Calculated properties

At the RPBE level, 3C-silicon carbide shows a unit cell volume (8 atoms) of 84.34 Å³ and a volume per atom of 10.54 Å³.